Computed values

formula  symmetry  system  method  result
Zn<sub>2</sub>HgS<sub>3</sub>  Fdd2, #43  Vac<sub>Hg</sub> defect  HSE  transition level (0/2+) above E<sub>v</sub> 0.49 eV; transition level (0/2+) below E<sub>c</sub> 1.61 eV; transition level (2-/0) above E<sub>v</sub> 0.86 eV; transition level (2-/0) below E<sub>c</sub> 1.25 eV
Co13Ni16  I-43m  -  r²SCAN  g(E<sub>F</sub>) 0.83 per eV per atom
CuIn4  Im-3m  -  r2SCAN+rVV10  B<sub>0</sub> 56 GPa
GaPtRh<sub>2</sub>  P4/mmm, #123  -  r²SCAN  G 85.1 GPa; E-modulus 228 GPa; Poisson's ratio σ 0.34; theoretical density 13.8 g/cm3; bulk modulus of elasticity 239 GPa; A^U 1.2